At the r²SCAN level, Ir2ZnSn2 (space group Immm, #71) shows an absorption of a small sphere in water (400 to 700 nm) of 18 μm²/μm³ and an absorption of a small sphere in water (700 to 1350 nm) of 7.0 μm²/μm³. According to r2SCAN+SOC, conduction-band electrons in CsSmS2 (space group P63/mmc, #194) has a Seebeck coefficient at 600 K (doping 1e+18 per cm³) of -612 μV/K, a Seebeck coefficient at 600 K (doping 1e+19 per cm³) of -414 μV/K, a Seebeck coefficient at 600 K (doping 1e+20 per cm³) of -222 μV/K and a Seebeck coefficient at 600 K (doping 1e+21 per cm³) of -70 μV/K. At the r²SCAN level, AgGa5Se4S4 (space group P-42m, #111) shows an elastic constant (C11) of 68.0 GPa, an elastic constant (C12) of 43.2 GPa, an elastic constant (C13) of 27.4 GPa, an elastic constant (C33) of 52.0 GPa, an elastic constant (C44) of 18.7 GPa and an elastic constant (C66) of 43.4 GPa. At the r²SCAN level, the (001) surface of MgPdSi (space group P21/c) (ending in half a plane of Pd over Mg) shows a work function of 4.0 eV.